First-principles data

Within r2SCAN with HSE06 band edges, a substitutional Se impurity at the Te site (Se_Te) in cubic RuTe2 (ruthenium ditelluride) [Pa-3] (optimal growth conditions for forming the defect) is found to have a formation energy at the VBM for charge state 0 of 0.23 eV.

A substitutional C impurity at the Bi site (C_Bi) in trigonal BaMg2Bi2 [P-3m1] (optimal growth conditions for forming the defect) was studied in r2SCAN+rVV10 with HSE06 band edges, where its formation energy at the VBM for charge state 0 equals 3.07 eV and its formation energy at the VBM for charge state -1 equals 3.09 eV.

Mg on Na's site in NaLaGa4S8 [Fddd] (in the growth that favours it most) was studied in r2SCAN with HSE06 band edges, where its formation energy at the VBM for charge state +1 equals -1.01 eV and its formation energy at the VBM for charge state 0 equals 2.12 eV.

Within r2SCAN with HSE06 band edges, a substitutional Li impurity at the Cd site (Li_Cd) in tetragonal Cd5OS4 [I-4m2] (4e position (0, 0, 0.22), grown under conditions most conducive to this defect) (remark: further charges may be stable) is found to have a formation energy at the VBM for charge state 0 of 1.74 eV and a formation energy at the VBM for charge state -1 of 2.42 eV.